Simulation summary

crystal  symmetry  method  result
Cu4LaK  No. 191  GGA-PBE  unit-cell volume 141.5 Å³; number of formula units Z 1; volume per atom 23.58 Å³
Ca3LaMnBi5  R-3m  r²SCAN  unit-cell volume (hexagonal axes, Z = 6) 2007 Å³; volume per atom 33.45 Å³